MgBa₃N in No. 221 by PBEsol -> formation energy per atom -0.25 eV/atom
Zn₇Ir₅Ca in No. 44 by r²SCAN -> width of the photon-energy range with hyperbolic dispersion 0.00 eV, mean imaginary part of the interband dielectric function from 800 to 2500 nm 47
PdBa₂Te in No. 166 by LDA -> m_h* (harmonic average over directions) 0.146 m_e, VRH shear modulus G 15.82 GPa, modulus of elasticity (Hill average) 41.55 GPa, C11 57.57 GPa, C12 22.60 GPa
AuTeSe4 in C2/m by r²SCAN+rVV10 -> optical reflectivity R at 450 nm 56 %, optical reflectivity R at 550 nm 52 %, optical reflectivity R at 633 nm 47 %, optical reflectivity R at 650 nm 47 %
ScAsS3 in Pnma by r²SCAN with spin–orbit coupling (remark: The undoped crystal's own electrons and holes change the coefficient by 10 μV/K or more up to 10¹⁸ per cm³ at 900 K, and the second set's often at heavier doping and lower temperature too. Those values hang on the gap, and on giving electrons and holes the same relaxation time. r2SCAN usually makes a gap too narrow. HSE06 gives these bands a gap of 1.58 eV) -> intrinsic Seebeck coefficient along the a axis at 600 K 938 μV K⁻¹, intrinsic Seebeck coefficient along the a axis at 900 K 669 μV K⁻¹, undoped b-axis Seebeck coefficient at 600 K -705 μV K⁻¹, undoped b-axis Seebeck coefficient at 900 K -491 μV K⁻¹, Seebeck coefficient S_c of the undoped material at 600 K 776 μV K⁻¹, Seebeck coefficient S_c of the undoped material at 900 K 546 μV K⁻¹
PdZnMgO₄ in No. 74 by r²SCAN -> K_0 161 GPa
(NH₄)₂Cu(PO₃F)₂·2H₂O in No. 12 by r²SCAN+U+rVV10 -> P 3p orbital occupancy per atom 1.1, phosphorus 3p band centre (filled states only, valence band top at zero) -5.43 eV, O 2p orbital occupancy per atom 5.1, oxygen 2p band centre (filled states only, valence band top at zero) -3.29 eV, F 2p orbital occupancy per atom 5.6, fluorine 2p band centre (filled states only, valence band top at zero) -5.58 eV
AuTmGe in No. 186 by r²SCAN with spin–orbit coupling (remark: The undoped crystal's own electrons and holes change the coefficient by 10 μV/K or more up to 10²⁰ per cm³ at 300 K, up to 10²⁰ at 600 K and up to 10²⁰ at 900 K, and the second set's often at heavier doping and lower temperature too. Those values, of which some even have their sign reversed, hang on the overlap, and on giving electrons and holes the same relaxation time. r2SCAN can close a real gap) -> Seebeck coefficient S of the undoped material at room temperature -39 μV K⁻¹, Seebeck coefficient S of the undoped material at 600 K -39 μV K⁻¹, Seebeck coefficient S of the undoped material at 900 K -30 μV K⁻¹
Cs2TiIBr4Cl in I4mm by PBEsol -> mean atomic volume 34.4 Å³/atom
Fm-3m ScN(100) on P63mc GaN(10-10) by r²SCAN+rVV10 (remark: this method missed its lab check) -> VBO (film relative to the substrate) 1.12 eV, CBO (film relative to the substrate) -0.90 eV
AgBa in No. 166, nonmagnetic calculation by r²SCAN -> formation energy per atom -0.24 eV/atom
CuPd₂Ti in No. 123, double counting: fixed, bands: pbesol, kelvin: 600 by PBEsol+DMFT at 600 K with a fixed double counting, paramagnetic -> E_g (DMFT, paramagnetic) 0.0 eV, m*/m_DFT from DMFT 1.31, γ_DMFT per f.u. 17.8 mJ/(mol K²), largest screened local moment along one axis from paramagnetic DMFT 0.52 μ_B, largest equal-time local moment ⟨m_z²⟩^(1/2) from dynamical mean-field theory (DMFT) 1.67 μ_B